{"compound": "orthorhombic rubidium cadmium trichloride", "space_group": "Pnma, #62", "system": "interstitial Cl", "method": "DD-RSH-CAM", "(0/+1) CTL above the VBM [eV]": 3.11, "(0/+1) CTL below the CBM [eV]": 3.95, "(-1/0) CTL above the VBM [eV]": 3.13, "(-1/0) CTL below the CBM [eV]": 3.92}
{"compound": "monoclinic hafnium(IV) oxide", "system": "S substituting for O next to interstitial Cu", "method": "PBE0", "remark": "S_O–Cu_i(+7) may not be converged; S_O–Cu_i(+6) may not be converged; the host may rearrange around S_O–Cu_i(+7); a level of S_O–Cu_i may be missing", "(+6/+7) CTL above the VBM [eV]": 1.02}
{"compound": "hexagonal barium aluminum borate difluoride", "space_group": "P-62c, #190", "system": "vacancy on the Al sublattice", "method": "hybrid DFT (HSE06)", "remark": "further charges may be stable", "(+1/+2) CTL above the VBM [eV]": 0.77, "(+1/+2) CTL below the CBM [eV]": 7.54, "(0/+1) CTL above the VBM [eV]": 1.06, "(0/+1) CTL below the CBM [eV]": 7.24, "(-2/0) CTL above the VBM [eV]": 2.38, "(-2/0) CTL below the CBM [eV]": 5.92}
{"compound": "a-Ti₃₃.₃₃O₆₆.₆₇", "system": "Lu substituting for Ti, mean over sites", "method": "DFT (r2SCAN)", "remark": "the same calculation in HSE06 failed its lab check; a learned potential made the glass", "(-1/0) CTL above the VBM [eV]": 0.32}
{"compound": "monoclinic GeO₄Pd", "space_group": "C2/m, #12", "system": "F substituting for O, site 4i at 0.11 0 0.38", "method": "hybrid DFT (HSE06)", "(0/+1) CTL above the VBM [eV]": 1.73, "(0/+1) CTL below the CBM [eV]": 1.38}
{"compound": "orthorhombic BeGeN₂", "space_group": "Pna2₁, #33", "system": "Cr substituting for Ge", "method": "hybrid DFT (HSE06)", "(-2/-1) CTL above the VBM [eV]": 4.21, "(-2/-1) CTL below the CBM [eV]": 0.82}
{"compound": "monoclinic Dy2O3", "space_group": "C2/m", "system": "C on O's site, site 2a at 0 0 0", "method": "DD-RSH-CAM", "remark": "4f levels left out", "(+3/+4) CTL above the VBM [eV]": 3.18, "(+3/+4) CTL below the CBM [eV]": 3.65, "(-1/0) CTL above the VBM [eV]": 3.79, "(-1/0) CTL below the CBM [eV]": 3.04, "(-2/-1) CTL above the VBM [eV]": 4.40, "(-2/-1) CTL below the CBM [eV]": 2.43}
{"compound": "RbCu2VS4", "space_group": "Ama2", "system": "V vacancy", "method": "hybrid DFT (HSE06)", "remark": "further charges may be stable", "(0/+1) CTL above the VBM [eV]": 0.32, "(0/+1) CTL below the CBM [eV]": 1.83, "(-1/0) CTL above the VBM [eV]": 1.42, "(-1/0) CTL below the CBM [eV]": 0.73}
{"compound": "monoclinic strontium dialuminate", "space_group": "C2/c, #15", "system": "interstitial H", "method": "hybrid DFT (HSE06)", "(-1/+1) CTL above the VBM [eV]": 3.95, "(-1/+1) CTL below the CBM [eV]": 1.60}
{"compound": "wurtzite zinc telluride", "space_group": "P6₃mc, #186", "system": "Al substituting for Zn", "method": "r2SCAN+rVV10 with HSE06 band edges", "(-1/+1) CTL above the VBM [eV]": 2.05, "(-1/+1) CTL below the CBM [eV]": 0.29}
{"compound": "rhombohedral Se₈Sn₃Te", "space_group": "R-3m, #166", "system": "interstitial H", "method": "r2SCAN+rVV10 with HSE06 band edges", "(0/+1) CTL above the VBM [eV]": 0.29, "(0/+1) CTL below the CBM [eV]": 0.01}
{"compound": "hexagonal CuGeLa₃S₇", "space_group": "P6₃, #173", "system": "Fe substituting for Cu", "method": "r2SCAN with HSE06 band edges", "(+1/+2) CTL above the VBM [eV]": 0.73, "(+1/+2) CTL below the CBM [eV]": 1.97, "(0/+1) CTL above the VBM [eV]": 1.69, "(0/+1) CTL below the CBM [eV]": 1.01, "(-1/0) CTL above the VBM [eV]": 2.52, "(-1/0) CTL below the CBM [eV]": 0.18}